Calculations on CdAlBO$_{4}$ (I$\bar{4}$) with G0W0 from r²SCAN (with r²SCAN's spin-orbit coupling added) yield a theoretical direct QP gap (G₀W₀+SOC) of 6.48 eV and a theoretical G₀W₀+SOC gap difference E$_{g}$(direct) − E$_{g}$(fundamental) of 0.51 eV.

Calculations on ScTiN (P$\bar{6}$m2) with HSE06 yield a lowest zone-center optical phonon frequency (negative if imaginary) of 101.7 cm⁻¹.

Calculations on C$_{13}$H$_{13}$NO$_{4}$ (P$\bar{1}$) with HSE06 yield a theoretical E$_{g}$^dir of 3.26 eV and a theoretical E$_{gap}$ with SO coupling of 3.26 eV.

Calculations on electrons in GaF3 (R-3c) with HSE06 + spin-orbit coupling yield a Seebeck coefficient (1e+18 cm⁻³ doping, 300 K) of -405 uV/K, a Seebeck coefficient (1e+19 cm⁻³ doping, 300 K) of -214 uV/K and a Seebeck coefficient (1e+20 cm⁻³ doping, 300 K) of -69 uV/K.

With HSE06, we obtain for Na3Tm2BiSe6 (C2/m) (remark: 4f levels left out) a theoretical electronic band gap of 3.3 eV.

Calculations on a neutral vacant B site in SiB$_{3}$ (triboron silicide) (Imma) (site 8h at 0 0.07 0.28, B-rich) with r²SCAN yield an unrelaxed defect formation energy of 5.06 eV and a change in total magnetic moment of 1 Bohr magnetons.

Calculations on Cd-site Hg (site 1 of 2) in CdZnS$_{2}$ (Cm) (1 in 8) with r²SCAN+rVV10 yield an energy of substitution of 1.2 eV.

With r²SCAN+rVV10, we obtain for Sr$_{4}$YS$_{5}$ (I4/m) an average partial charge on strontium by Bader partitioning of 1.46 e, an average partial charge on yttrium by Bader partitioning of 1.92 e and an average partial charge on sulfur by Bader partitioning of -1.56 e.

Calculations on a vacant Cl site in TaI$_{2}$Cl$_{3}$ (P$\bar{1}$) (site 2i at 0.27 0.0 0.25) with r²SCAN+rVV10 with HSE06 band edges (remark: further charges may be stable) yield a no-phonon line energy for hole trapping by the defect in charge state 0 of 1.64 eV, a structural relaxation energy after a defect of charge 0 captures a hole of 0.20 eV, an avg. phonon energy (h⁺ capture at q = 0) of 28 meV, a classical hole capture barrier (q = 0) of 2.61 eV, a luminescence band maximum for radiative capture of a hole by the defect with charge 0 of 1.44 eV and a free-to-bound emission linewidth at 300 K (hole capture in charge state 0) of 0.25 eV.

Calculations on LuCu$_{2}$GaS$_{4}$ (I$\bar{4}$) with MVS (remark: doubtful) yield a direction-averaged hole mass m$_{h}$ (harmonic mean) of 2.412 m_0.

Calculations on the (110) surface of Er4PtCd (F-43m) with r²SCAN yield a work function of 3.4 eV.

With HSE06 + spin-orbit coupling, we obtain for conduction electrons in CaTi(PO$_{4}$)$_{2}$ (C2/m) a Seebeck coefficient (1e+18 cm⁻³ doping, 300 K) of -730 uV/K, a Seebeck coefficient (1e+19 cm⁻³ doping, 300 K) of -532 uV/K, a Seebeck coefficient (1e+20 cm⁻³ doping, 300 K) of -335 uV/K and a Seebeck coefficient (1e+21 cm⁻³ doping, 300 K) of -142 uV/K.